Simulation summary

Q: What does LAK give for W3Ta (space group Cmmm, No. 65)?
A: The mean atomic volume is 16.7 Å3/atom.

Q: What does SevenNet-l3i5 (machine-learned potential) give for Cd2RbBO3F2 (space group R32, No. 155)?
A: The mean atomic volume is 21.6 Å3/atom.

Task: estimate the r2SCAN+rVV10 result for Zr4Rb3Se8 (space group R3m, No. 160).
Answer: current spin polarisation (positive for majority spin) 0.0 %, Fermi velocity (RMS average) 4.86 10⁵ m/s, minimum plasma frequency over all directions 0.32 eV, ρλ product 27.2 10⁻¹⁶ Ω m², best-axis resistivity scaling figure of merit ρ0 × λ 18.3 10⁻¹⁶ Ω m² and largest principal value of the plasma frequency tensor 3.68 eV

Q: What does DFT (r2SCAN) give for BiLi3O4 (space group P42/mnm, No. 136)?
A: The effective hole mass mh* along the direction of largest mass is 4.56 m_0, the separation ΔE between the top valence band and the next lower band at the hole band edge is 0.11 eV, the closest approach in energy of the next band to the lowest conduction band in the vicinity of the CBM is 0.48 eV, the smallest separation ΔE_min to the next band for near-edge hole states is 0.00 eV, the absolute CBM offset between spin channels is 0.00 eV and the abs(Ev↑ − Ev↓) is 0.00 eV.

Task: estimate the r2SCAN+rVV10 result for ZnNaP (space group R3m, No. 160).
Answer: density ρ 3.06 g/cm³ and atomization energy per atom 2.54 eV per atom

Task: estimate the hybrid DFT (HSE06) result for MgB2C2 (space group P-3m1, No. 164).
Answer: theoretical Eg^dir 3.982 eV

Task: estimate the DFT (r2SCAN) result for Pd2MgPr (space group Fm-3m, No. 225) (remark: 4f moments left out).
Answer: net spin moment 0.00 μB/atom

Q: What does DFT-PBEsol give for Li2KSb (space group Fm-3m, No. 225)?
A: The low-frequency dielectric constant is 16.8.